Computed values

1. trigonal Ag2KCs3H6 in P-3m1: r²SCAN+rVV10 effective mass of conduction electrons within the a–b plane 2.2 mₑ, effective electron mass in the c direction 1.8 mₑ